First-principles data

r2SCAN meta-GGA run on Hf₄PdRh (Cmmm) finished: heat of formation = -0.58 eV per atom
HSE06+SOC run on Al₂S₈Zn₅ (I4̄m2), p-type transport finished: 300 K Seebeck coefficient when doped to 1e+18 carriers per cubic centimeter = 641 μV K⁻¹, 300 K Seebeck coefficient when doped to 1e+19 carriers per cubic centimeter = 445 μV K⁻¹, 300 K Seebeck coefficient when doped to 1e+20 carriers per cubic centimeter = 261 μV K⁻¹, 300 K Seebeck coefficient when doped to 1e+21 carriers per cubic centimeter = 113 μV K⁻¹
r2SCAN meta-GGA run on Al₃Hf₃Ni₂Pd (P6̄2m) finished: plasma energy ħω_p = 2.96 eV, Fermi velocity v_F (rms) = 3.87 ×10⁵ m/s, ρ_0 × λ = 23.3 ×10⁻¹⁶ Ω m², ω_p,min = 1.09 eV, plasma frequency along the direction where it is highest = 4.90 eV, ρλ product along the best axis = 9.01 ×10⁻¹⁶ Ω m²
r²SCAN+rVV10 run on C₁₅H₁₇N₃O (P1̄) finished: K/μ = 2.88, longitudinal elastic wave velocity (v_l) = 3.75 km/s, v_t = 1.83 km/s, Debye velocity = 2.05 km/s, characteristic Debye temperature Θ = 298 K, κ_ph,min = 0.98 W/(m K)
r2SCAN meta-GGA run on V4SiC2As (P-6m2) finished: ρ × λ (worst axis) = 12.4 ×10⁻¹⁶ Ω m²
r²SCAN+rVV10 run on Ag₂GeSiTe₄ (Fmm2) finished: shortest Si–Te bond length = 2.50 Å, shortest Ag–Te bond length = 2.77 Å, shortest Ge–Te bond length = 2.80 Å
r2SCAN meta-GGA run on Zr₃Y in contact with amorphous HfO₂ (remark: a learned potential made the glass) finished: work function of the metal surface exposed by separating the interface = 3.06 eV, unrelaxed interfacial separation energy per unit area = 3.54 J m-2
r²SCAN+U shifted to the HSE06 gap run on AmCe₃O₁₄Zr₄ (R3̄m) finished: n_o(589 nm) = 2.07, index of refraction along c at a wavelength of 589 nm = 2.13
r²SCAN+SOC run on Na₂W₄O₁₃ (sodium tetratungstate) (C2/m), p-type transport finished: 900 K Seebeck coefficient when doped to 1e+18 carriers per cubic centimeter = 789 μV K⁻¹, 900 K Seebeck coefficient when doped to 1e+19 carriers per cubic centimeter = 592 μV K⁻¹, 900 K Seebeck coefficient when doped to 1e+20 carriers per cubic centimeter = 394 μV K⁻¹, 900 K Seebeck coefficient when doped to 1e+21 carriers per cubic centimeter = 196 μV K⁻¹
HSE06 hybrid DFT run on Cl₆CoPuRb (C2) finished: calculated band gap E_g = 3.44 eV
r²SCAN+D3(BJ) run on SbAs (antimony arsenide) (Pmma), 33% unlike-species pairs, Pmma ordering finished: relative energy vs. Imm2 ordering = 78.89 meV atom⁻¹
r²SCAN+rVV10 run on C7H7N3O2S (P-1) finished: shear modulus μ = 4.8 GPa, Young's modulus = 13.0 GPa, Poisson's ratio ν = 0.35, density = 1.61 g/cm^3, bulk modulus of elasticity = 11.8 GPa, universal anisotropic index = 6.7
r2SCAN meta-GGA run on AlInMgTe₄ (I4̄) finished: atomic volume = 34.8 Å³ per atom
SCAN run on FrPdH2 (Cmcm) (remark: doubtful: it includes the strain energy of another functional's geometry) finished: heat of formation = -0.33 eV per atom
r2SCAN meta-GGA run on Ag₂FeS₄Si (Pc), (010) surface, S-terminated, with AgFeS beneath finished: outward relaxation of surface S atoms relative to the slab center = 0.18 Å
r2SCAN meta-GGA run on SrHgTe2 (Pnnm) finished: heat of formation = -1.08 eV per atom
mBEEF run on RuPdGa2 (P4/mmm) finished: D(E) averaged from about 0.2 eV below to about 0.2 eV above E_F = 0.232 states/eV per atom, mean Fermi speed = 7.613 10⁵ m/s
r²SCAN+U run on CuCrF5 (C2/c) finished: energy offset ΔE to the next same-spin valence band = 0.26 eV
r²SCAN+rVV10 run on C₁₈H₁₈N₂O (P2₁) finished: Bader volume averaged over C sites = 9.4 Å³, Bader volume averaged over H sites = 6.5 Å³, Bader volume averaged over O sites = 19.4 Å³, Bader volume averaged over N sites = 12.8 Å³
MACE-MPA-0 (machine-learned potential) run on CGe₃Si (Imm2) finished: heat of formation = 0.36 eV per atom
HSE06 hybrid DFT run on FeLiO₈W₂ (C2/c) finished: calculated band gap E_g = 3.73 eV
HSE06 hybrid DFT run on F₉K₃NaZn₂ (P3̄m1) finished: maximum absolute local magnetic moment on Zn (atomic-sphere integration) = 0.15 μB, maximum absolute local magnetic moment on F (atomic-sphere integration) = 0.10 μB
r²SCAN+rVV10 run on Ca2InAlSe5 (Cmc21) finished: electron density-of-states effective mass = 1.1 m0, N_c at 300 K = 3e+19 cm⁻³, gap to the next-higher conduction band = 0.28 eV, hole effective mass = 1.4 m0, m_dh* = 2.9 m0, hole effective density of states (Nv) at 300 K = 1.2e+20 cm⁻³
r²SCAN+rVV10 with HSE06 band edges run on tetragonal Bi₂O₂Te (103)/cubic InP (110) heterostructure finished: band offset VBM(Bi₂O₂Te) − VBM(InP) = 0.40 eV
r²SCAN+rVV10 and r²SCAN run on Hf(H2PO4)(PO4)·2H2O (P21) finished: mean LO phonon frequency ω_LO = 68 meV
r²SCAN+rVV10 run on Au2BiSb (R-3m) finished: heat of formation = 0.01 eV per atom
HSE06+BSE run on BN (boron nitride) (Fmm2) finished: binding energy E_b of the lowest-energy direct exciton = 0.736 eV, photon energy of the first optically allowed exciton resonance = 5.055 eV, refractive index at 589 nm including excitonic effects = 2.204; vs experiment: BN (4-coordinated): refractive index 2.117 (at 589 nm); BN (hexagonal, P63/mmc): exciton binding energy 130 meV
DFT (PBEsol) run on t-hafnia finished: lattice contribution to the c-axis thermal conductivity at 300 K = 3.910 W/(m K); vs experiment: HfO2 (monoclinic, P21/c): thermal conductivity 1.14 W/(m K)
r2SCAN meta-GGA run on B₂Fe₅Y (Immm) finished: net magnetization = 1.33 μ_B/atom
r2SCAN meta-GGA run on In₃IrSc₃Si₂ (P6̄2m) finished: atomic volume = 19.5 Å³ per atom
r2SCAN meta-GGA run on TiVW (P1̄) finished: EFG V_zz (Ti) = 2.35 ×10²¹ V/m², Ti-site field-gradient asymmetry parameter = 0.98, abs(C_Q) for Ti = 14.0 MHz, maximum titanium nuclear quadrupole resonance (NQR) frequency = 2.70 MHz, EFG V_zz (V) = -0.30 ×10²¹ V/m², V-site field-gradient asymmetry parameter = 0.57
PBEsol+U run on Mn5Ti3GeO18 (Cm) finished: ε_inf = 7.72, lowest zone-centre optical mode frequency = 127 cm^-1, highest Γ-point phonon frequency including LO–TO splitting = 794 cm^-1, static birefringence = 1.15, lowest polar transverse optical phonon frequency ω_TO = 127 cm^-1